Calculated properties

r2SCAN+rVV10 run on PbGe3Se4 (space group Pmc21) finished: D_calc = 6.19 g/cc, E_coh = 3.57 eV atom⁻¹